Computed values

[r2SCAN with HSE06 band edges] Ca2BiO2(AsO4) [Cmc21], Ca-on-Bi antisite, in the growth that favours it most: formation energy with Fermi level at valence band top (charge -1) = 2.25 eV
[r2SCAN with HSE06 band edges] strontium vanadium oxide Sr2V2O7 [C2/m], F incorporated on the O sublattice, site 4i at 0.37 0 0.71, in the growth that favours it most (remark: further charges may be stable): formation energy with Fermi level at valence band top (charge +1) = -1.39 eV, formation energy with Fermi level at valence band top (charge 0) = 1.71 eV
[r2SCAN with HSE06 band edges] magnesium cadmium oxide MgCdO2 [R3m], H interstitial, in the growth that favours it most: formation energy with Fermi level at valence band top (charge +1) = -1.27 eV, formation energy with Fermi level at valence band top (charge 0) = 0.84 eV
[r2SCAN with HSE06 band edges] gallium aluminum phosphide GaAl3P4 [P-43m], Si incorporated on the Ga sublattice, in the growth that favours it most: formation energy with Fermi level at valence band top (charge +1) = -1.20 eV, formation energy with Fermi level at valence band top (charge 0) = 0.96 eV, formation energy with Fermi level at valence band top (charge -1) = 3.83 eV
[r2SCAN with HSE06 band edges] sodium tantalum oxide NaTa3O8 [Ibam], Mn incorporated on the Ta sublattice, site 8j at 0.24 0.26 0, in the growth that favours it most: formation energy with Fermi level at valence band top (charge 0) = 2.29 eV, formation energy with Fermi level at valence band top (charge -1) = 3.50 eV, formation energy with Fermi level at valence band top (charge -2) = 6.04 eV, formation energy with Fermi level at valence band top (charge -3) = 9.67 eV
[r2SCAN with HSE06 band edges] Li2CaGeO4 [I-42m], F incorporated on the O sublattice, in the growth that favours it most: formation energy with Fermi level at valence band top (charge +1) = -2.10 eV, formation energy with Fermi level at valence band top (charge 0) = 2.67 eV, formation energy with Fermi level at valence band top (charge -1) = 6.87 eV
[r2SCAN with HSE06 band edges] magnesium zinc oxide MgZn7O8 [Cm], N incorporated on the O sublattice, site 2a at 0.28 0 0.67, in the growth that favours it most: formation energy with Fermi level at valence band top (charge +2) = 2.09 eV, formation energy with Fermi level at valence band top (charge +1) = 1.53 eV, formation energy with Fermi level at valence band top (charge 0) = 2.39 eV, formation energy with Fermi level at valence band top (charge -1) = 4.10 eV
[r2SCAN with HSE06 band edges] Ga3O3(PO4) [R3m], Si on Ga's site, in the growth that favours it most: formation energy with Fermi level at valence band top (charge +1) = -2.62 eV, formation energy with Fermi level at valence band top (charge 0) = 2.75 eV, formation energy with Fermi level at valence band top (charge -1) = 8.66 eV